DFT results

Crystal & Space group & System & Method & Result \\
\hline
HgCs3I3 & #148 & - & r2SCAN+rVV10 & calculated smallest direct band-gap energy E_g,dir 3.88 eV; calculated band gap with SOC 3.59 eV \\
Ni2W(015) surface & #71 & ISPIN = 1 & r2SCAN & E_surf 3.1 J m⁻² \\
Ag14CuPd & #38 & - & r2SCAN & Pd 4d partial density of states at the Fermi level per eV per Pd atom 0.26; Cu 3d partial density of states at the Fermi level per eV per Cu atom 0.10; Ag 4d partial density of states at the Fermi level per eV per Ag atom 0.043 \\
Sc2Ag2GeO6 & #12 & - & r2SCAN & hole eff. mass (7° from [10−1]) 1.1 mₑ; hole effective mass along the b axis 1.8 mₑ; hole eff. mass (3° from [101]) 2.3 mₑ \\